PdRu₂Zn₉ in P4/mmm, tetragonal / r2SCAN / reflectance (450 nm): 40 % / reflectance (550 nm): 49 % / reflectance (633 nm): 52 % / reflectance (650 nm): 53 %
BaCu₃Si₂ in C2/m, monoclinic / r2SCAN / reflectance (450 nm): 42 % / reflectance (550 nm): 45 % / reflectance (633 nm): 49 % / reflectance (650 nm): 50 %
FeSi₂Ti in Pbam, orthorhombic / r2SCAN / reflectance (450 nm): 46 % / reflectance (550 nm): 48 % / reflectance (633 nm): 49 % / reflectance (650 nm): 49 %